First-principles data

Q: What does HSE06 with spin-orbit coupling give for trigonal Cs2Pb2Po(CO3)F2 (P3m1)?
A: The bandgap calculated using HSE06 with SOC is 0.19 eV and the HSE06+SOC band gap indirectness (E_dir − Eg) is 0.00 eV.